First-principles data

When ordered BeZn1.5Cd0.5SeTe2 (C2) is calculated with PET-OMat-S (machine-learned potential), the lowest optical-branch frequency at the BZ center (negative for an imaginary mode) is 38.26 cm^-1.

We ran MACE-MPA-0 (machine-learned potential) on Al5Cu (C2/m) and found that its lowest optical-branch frequency at the BZ center (negative for an imaginary mode) is 86.93 cm^-1.

We ran rigid-ion Morse (force field) on ilmenite nickel(II) titanate (R-3) (remark: not the ground state) and found that its lowest optical-branch frequency at the BZ center (negative for an imaginary mode) is 162.4 cm^-1.

We ran PBEsol on Rh7Ti (Fm-3m) and found that its lowest optical-branch frequency at the BZ center (negative for an imaginary mode) is 123.0 cm^-1, its electron-phonon coupling parameter is 0.342 and its conduction-electron mean free path at 300 K is 7.897 nm.

We ran PET-OMat-S (machine-learned potential) on HTeY (P63/mmc) and found that its lowest optical-branch frequency at the BZ center (negative for an imaginary mode) is 92.71 cm^-1.

We ran MACE-MPA-0+D3(BJ) (machine-learned potential) on BiSbAlS4Br (Cm) (-2.4% biaxial strain in the (001) plane, other dimensions held) and found that its lowest optical-branch frequency at the BZ center (negative for an imaginary mode) is 54.21 cm^-1.

When Hg2MgMn2Te5 (Imm2) (constrained to the MgCd2Hg2Te5 lattice) is calculated with r2SCAN, the lowest optical-branch frequency at the BZ center (negative for an imaginary mode) is 21.49 cm^-1.

When Ba4O5Zn (I4) is calculated with MACE-MPA-0 (machine-learned potential), the lowest optical-branch frequency at the BZ center (negative for an imaginary mode) is -144.5 cm^-1.

We ran HISS on V5Mo (P-3m1) (-1.2% biaxial strain in the (0001) plane) (remark: doubtful: it relaxed to a cell whose proportions differ from the given one's by over 8%) and found that its lowest optical-branch frequency at the BZ center (negative for an imaginary mode) is 94.25 cm^-1.

When Cu2SrTe2 (I4/mmm) (-1.2% axial strain in the [100] direction) is calculated with HSE06, the lowest optical-branch frequency at the BZ center (negative for an imaginary mode) is 48.66 cm^-1.

When MoZn4 (Im-3m) is calculated with HSE06 (remark: doubtful), the lowest optical-branch frequency at the BZ center (negative for an imaginary mode) is 35.99 cm^-1.

We ran PBEsol on O8P2SrTa (C2/m) (+2% biaxial strain parallel to (001), zero out-of-plane strain) and found that its lowest optical-branch frequency at the BZ center (negative for an imaginary mode) is 40.19 cm^-1.